DFT results

hexagonal C2PSZr4 (#187) by r²SCAN → mean Bader charge (Zr) 1.84 e, mean Bader charge (C) -2.17 e, mean Bader charge (P) -1.58 e, mean Bader charge (S) -1.41 e
orthorhombic intermetallic Sr2Pt3 (#64) by r²SCAN → mean Bader charge (Sr) 1.39 e, mean Bader charge (Pt) -0.92 e
Sr2NiPd4Sb3 (P-4m2) by r²SCAN → mean Bader charge (Sr) 1.43 e, mean Bader charge (Ni) 0.06 e, mean Bader charge (Pd) -0.67 e, mean Bader charge (Sb) -0.08 e
Ga2SeO6 (P42/mnm) by r²SCAN → mean Bader charge (Ga) 2.07 e, mean Bader charge (Se) 2.96 e, mean Bader charge (O) -1.18 e
La4CuAl3 (P4/mmm) by r²SCAN → mean Bader charge (La) 1.10 e, mean Bader charge (Cu) -1.11 e, mean Bader charge (Al) -1.10 e
tetragonal intermetallic Sr2CaAg2 (#127) by r²SCAN → mean Bader charge (Sr) 1.23 e, mean Bader charge (Ca) 0.71 e, mean Bader charge (Ag) -1.59 e
monoclinic S3SbY (#11) by r2SCAN+rVV10 → mean Bader charge (Y) 2.03 e, mean Bader charge (Sb) 1.26 e, mean Bader charge (S) -1.10 e
La2Rh2PtSi3 (Amm2) by r²SCAN → mean Bader charge (La) 1.60 e, mean Bader charge (Rh) -0.94 e, mean Bader charge (Pt) -1.57 e, mean Bader charge (Si) 0.09 e
tetragonal strontium niobium oxide (Sr2Nb5O9) (#123) by r²SCAN → mean Bader charge (Sr) 1.66 e, mean Bader charge (Nb) 1.75 e, mean Bader charge (O) -1.34 e
tetragonal intermetallic TaNb14Rh (#123) by r²SCAN → mean Bader charge (Ta) -0.16 e, mean Bader charge (Nb) 0.12 e, mean Bader charge (Rh) -1.49 e
GaRh5S8 (F-43m) by r²SCAN → mean Bader charge (Ga) 1.22 e, mean Bader charge (Rh) 0.57 e, mean Bader charge (S) -0.51 e
hexagonal intermetallic NbNiSn (#194) by r²SCAN → mean Bader charge (Nb) 0.87 e, mean Bader charge (Ni) -0.58 e, mean Bader charge (Sn) -0.28 e